DFT results

Formula & Symmetry & Method & Entropy of lattice vibrations at 50 K [J/(mol K)] & Entropy of lattice vibrations at 100 K [J/(mol K)] & Entropy of lattice vibrations at 200 K [J/(mol K)] & Entropy of lattice vibrations at 298 K [J/(mol K)] & Entropy of lattice vibrations at 600 K [J/(mol K)] & Entropy of lattice vibrations at 1000 K [J/(mol K)] \\
\hline
monoclinic Al2Cu2SSe3 & C2, no. 5 & r2SCAN meta-GGA & 29.6 & 87.2 & 183.2 & 252.0 & 384.8 & 484.8 \\